Calculations on Ni$_3$Ir (C2/m) with r²SCAN + spin-orbit coupling yield a spin magnetisation of 0.68 T.

With DFT-HSE06, we obtain for VO(SO$_4$)·3H$_2$O (P2$_1$/c) a sizes of the largest moments within atomic spheres (V) of 0.72 μB and a sizes of the largest moments within atomic spheres (O) of 0.12 μB.

With DFT-r2SCAN, we obtain for WFe$_4$Al$_5$ (P4/mmm) a field gradient Vzz (W) of 12.1 ×10²¹ V/m² and a field gradient's asymmetry (W) of 0.00.

With r²SCAN+U, we obtain for calcium ferrate(IV) (P2$_1$/c) an elastic constant (C44) of 104 GPa, an elastic constant (C55) of 89.3 GPa, an elastic constant (C66) of 85.5 GPa, an elastic constant (C15) of -0.5 GPa, an elastic constant (C25) of -0.2 GPa and an elastic constant (C35) of 0.3 GPa.

Calculations on AgInGa$_5$ (P4/mmm) (biaxially strained by +2.4% in the (110) plane, cell otherwise fixed) with HSEsol+SOC (remark: doubtful) yield an energy relative to the unstrained cell of 6.956 meV/atom.

With r²SCAN+rVV10, we obtain for nitrosonium hexafluorophosphate (P1) a density of 2.85 g/cm³, an energy above competing phases of -46 meV/atom and a cohesive energy of 3.95 eV/atom.

With DFT-r2SCAN, we obtain for the 119Sn Mössbauer effect in LaRuSn$_3$ (Pm$\bar{3}$n) an isomer shift against CaSnO3 or SnO2 (Sn) of 1.99 mm/s, a quadrupole splitting (Sn) of -1.73 mm/s, a field gradient Vzz (Sn) of 18.4 ×10²¹ V/m² and a field gradient's asymmetry (Sn) of 0.91.

Calculations on an InAs/InSb$_{0.3125}$P$_{0.6875}$ heterostructure, strained to InAs (001) with HSE06 + spin-orbit coupling yield a hole barrier from the first layer into the second of -0.122 eV and a computed first layer's gap of 0.300 eV.

Calculations on NbVWMo (F-43m) with DFT-r2SCAN yield a states at Fermi level with spin-orbit coupling of 0.73 per eV per atom.

Calculations on holes in PdSb2F12 (P-1) with HSE06 + spin-orbit coupling (remark: The holes are so heavy that they may hop rather than move in bands, which the calculation assumes) yield a Seebeck coefficient at 900 K (doping 1e+18 per cm³) of 797 μV/K, a Seebeck coefficient at 900 K (doping 1e+19 per cm³) of 598 μV/K, a Seebeck coefficient at 900 K (doping 1e+20 per cm³) of 399 μV/K and a Seebeck coefficient at 900 K (doping 1e+21 per cm³) of 193 μV/K.

Experimentally, Pt (Fm-3m) has a work function of 5.3 eV (electrode metal). Calculations on the (211) surface of Pt (Fm-3m) with DFT-r2SCAN yield a work function of 5.61 eV.

Calculations on AgPt$_2$S$_4$ (P2/m) with HSE06 + spin-orbit coupling yield a undoped Seebeck coefficient with scattering by density of states (600 K) of -524 μV/K and a undoped Seebeck coefficient with scattering by density of states (900 K) of -378 μV/K.

Calculations on K$_2$BO$_3$ (P6$_3$/mmc) with DFT-HSE06 yield a sizes of the largest moments within atomic spheres (O) of 0.23 μB.

Calculations on holes in WMo2Se2S4 (P3m1) with HSE06 + spin-orbit coupling yield a Seebeck coefficient at 300 K (doping 1e+18 per cm³) of 504 μV/K, a Seebeck coefficient at 300 K (doping 1e+19 per cm³) of 307 μV/K, a Seebeck coefficient at 300 K (doping 1e+20 per cm³) of 130 μV/K and a Seebeck coefficient at 300 K (doping 1e+21 per cm³) of 42 μV/K.

Calculations on AcSbS$_3$ (P2$_1$/c) with r²SCAN+rVV10 yield a formation energy of -1.45 eV/atom.

With DFT-r2SCAN, we obtain for elpasolite Cs$_2$NaScF$_6$ (Fm$\bar{3}$m) an energy above hull of 0.0 meV/atom, a cohesive energy of 4.76 eV/atom and a density of 4.33 g/cm³.

Calculations on FeNi2 (P-3m1) with MACE-MPA-0 (machine-learned potential) yield a formation energy of -0.02 eV/atom.

With r²SCAN shifted to the HSE06 gap, we obtain for KO3 (I4/mcm) a refractive index at 589 nm (across c) of 1.69 and a refractive index at 589 nm (along c) of 1.41.

In experiments on AlI3 (P21/c), the cohesive energy is 2.46 eV per atom (heats of formation), the density is 3.98 g/cm³ (288 to 298 K) and the formation enthalpy is -0.814 eV/atom (298 K). With r²SCAN+rVV10, we obtain for aluminum triiodide (P2$_1$/c) an energy above hull of 0.0 meV/atom, a cohesive energy of 2.76 eV/atom, a density of 4.13 g/cm³ and a formation energy with spin-orbit coupling of -0.718 eV/atom.

Calculations on Ca$_2$CuF$_8$ (C2/m) with DFT-HSE06 yield an electronic permittivity of 2.97, a refractive index of 1.72, a birefringence of 0.148, a reflectance below the gap of 0.070 and an electronic polarisability of 13.4 Å³ per formula unit.

Calculations on PbCdOCl2 (P21/c) with DFT-r2SCAN yield a hole mass (along b) of 1.9 m_e, a hole mass (at 2° from the normal to the bc plane) of 3.9 m_e and a hole mass (at 2° from c) of 6.8 m_e.

With DFT-r2SCAN, we obtain for the (11$\bar{2}$1) surface plane of Sc$_4$SiB$_4$S (P$\bar{6}$m2) a surface energy of 1.64 J/m2.

Calculations on a neutral missing O atom in rutile stannic oxide (P4$_2$/mnm) (O-rich limit) with DFT-r2SCAN yield a formation energy of 4.55 eV.

Calculations on Hf2ZrC2 (R-3m) with DFT-r2SCAN yield a density of states within about 0.4 eV of the Fermi level of 0.458 states/eV per atom.